First-principles data

K4ZnSb2 (R-3m), +1% isotropic strain within the (10-10) plane
functional: DFT (r2SCAN)
volume: 43.4 Å³ per atom

Ti6Ga2C (P4/mmm), -2% uniaxial deformation along [001]
functional: DFT (r2SCAN)
volume: 15.0 Å³ per atom